First-principles data

With DFT (r2SCAN), we obtain for orthorhombic WIn2O6 (P212121, No. 19) a nearest-neighbour bond length d(W–O) of 1.89 Å and a nearest-neighbour bond length d(In–O) of 2.07 Å.

With PBE0, we obtain for orthorhombic W2BiErO9 (Pnma, No. 62) a formation enthalpy of -2.34 eV per atom.

With PET-OMat-S (machine-learned potential), we obtain for Ru2NiCu (R-3m) (remark: without LO-TO splitting) an ω_max(Γ) of 255 cm-1.

Calculations on Ta2In2C (R-3m) with DFT (r2SCAN) yield a formation enthalpy of -0.39 eV per atom.

With DFT (r2SCAN), we obtain for KCoTaS3 (P21/m) a magnitude of the Co spin magnetic moment with spin-orbit coupling of 1.46 μB, a magnitude of the Ta spin magnetic moment with spin-orbit coupling of 0.20 μB and a total spin magnetic moment with spin-orbit coupling of 1.17 μB per formula unit.

Calculations on monoclinic Co3(PO4)2·H2O (P21/c, No. 14) with r²SCAN+U yield a magnetization M of 0.00 Bohr magnetons per atom.

Calculations on K3CeAc2S6 (C2/m) with hybrid DFT (HSE06) yield a calculated band gap of 3.23 eV.

Calculations on Ho on CdZnTe2(110) with DFT (r2SCAN) yield an energy per unit interface area of -2.23 J/m².